Calculated properties

Formula  Space group  Theory  Result
NaTlPtSe$_2$  Cmc2$_1$  HSE06  volume of the unit cell (Z = 4) 505.2 Å³
ZrNb$_2$O  P4/nmm  r2SCAN  volume of the unit cell 121.7 Å³; number of formula units Z 2
GeO$_2$  C2  CHGNet 0.3.0 (machine-learned potential)  volume of the unit cell 476.2 Å³; number of formula units Z 8
skutterudite RhAs$_3$  -  PBE0  volume of the unit cell (Z = 8) 603.5 Å³
CoCu$_8$  I4/mmm  PET-OMat-S (machine-learned potential)  volume of the unit cell (18 atoms) 210.4 Å³
Ti$_4$AsSiN$_2$  P-6m2  HSE06  volume of the unit cell 99.08 Å³; number of atoms in the cell 8; volume per atom 12.39 Å³
YAl3Se6  P1  r2SCAN+rVV10  volume of the unit cell 2078 Å³; number of atoms in the cell 80; volume per atom 25.97 Å³
CaMn$_2$Cm$_2$Ti$_2$O$_{12}$  P1  r2SCAN+U  volume of the unit cell 216.6 Å³; number of atoms in the cell 19
ZrSe2  P-3m1  HSE06+D3  volume of the unit cell (3 atoms) 71.25 Å³
Mg3Nb2O8  C2/m  r2SCAN  volume of the unit cell (26 atoms) 305.0 Å³
Mg4Ta2Pd3Ir3  P4/mmm  vdW-DF-C09  volume of the unit cell 184.8 Å³; number of formula units Z 1; volume per atom 15.40 Å³
In$_4$Bi$_3$Sb  I4mm  PBEsol  volume of the unit cell (16 atoms) 461.4 Å³
CaMoO$_4$  I4$_1$/amd  HSE06  volume of the unit cell (24 atoms) 360.2 Å³; volume per atom 15.01 Å³
alpha-KHF$_2$  -  r2SCAN0  volume of the unit cell 209.6 Å³; number of atoms in the cell 16
KLiTlTaSe$_4$  I222  r2SCAN  volume of the unit cell 451.0 Å³; number of atoms in the cell 16; volume per atom 28.19 Å³
ordered In$_{0.4}$Al$_{0.6}$As  R3m  PET-OMat-S (machine-learned potential)  volume of the unit cell (hexagonal axes, 30 atoms) 775.3 Å³